compound; method; interlayer binding energy [meV/Å²]; vertical distance between the layers [Å]; interface dipole energy [eV]
PtTe2/ZnPS3 vdW heterojunction; r²SCAN+rVV10; 13.55; 3.671; 0.091